ULaO$_{4}$ (R$\bar{3}$m) was studied in PBE, where its density equals 8.69 g/cm³, its energy above competing phases equals -38 meV/atom, its cohesive energy equals 7.25 eV/atom and its states at Fermi level equals 0.68 per eV per atom. Within r2SCAN, lead hafnium oxide (PbHfO$_{3}$) (R3c) is found to have a density of 10.11 g/cm³, an energy above competing phases of 18 meV/atom and a cohesive energy of 6.30 eV/atom. Within r2SCAN, WTa (Fd$\bar{3}$m) is found to have a density of 18.07 g/cm³, a cohesive energy of 8.03 eV/atom and a states at Fermi level of 0.73 per eV per atom. dilithium sulfide (Li$_{2}$S) (P4/nmm) was studied in r2SCAN, where its density equals 1.74 g/cm³, its energy above competing phases equals 88 meV/atom and its cohesive energy equals 3.46 eV/atom. When Li2S (antifluorite, Fm-3m) is measured, the cohesive energy is 250.8 kcal/mol. When Li2S (cubic, Fm-3m) is measured, the density is 1.64 g/cm³ (298 K). rock-salt CaS (Fm-3m) (+0.8% biaxial strain in the (001) plane) was studied in PBEsol, where its density equals 2.647 g/cm³, its mean distance to the nearest neighbour equals 2.808 Å, its shortest distance from S to its first shell of neighbours equals 2.808 Å, its longest distance from S to its first shell of neighbours equals 2.838 Å and its strain normal to the (001) plane equals -0.264 %. In the lab, unstrained CaS (cubic, Fm-3m) shows a density of 2.59 g/cm³ (298 K). Within r2SCAN+rVV10, WNa$_{3}$O$_{3}$N (Pmn2$_{1}$) is found to have a density of 4.22 g/cm³, an energy above competing phases of 15 meV/atom and a cohesive energy of 4.93 eV/atom. BiY$_{2}$As (I4$_{1}$/amd) was studied in r2SCAN, where its density equals 6.80 g/cm³, its energy above competing phases equals 62 meV/atom, its cohesive energy equals 4.76 eV/atom and its states at Fermi level equals 0.10 per eV per atom. Zr$_{2}$CaSrO$_{6}$ (P4$_{2}$mc) was studied in r2SCAN, where its density equals 5.02 g/cm³ and its cohesive energy equals 6.82 eV/atom.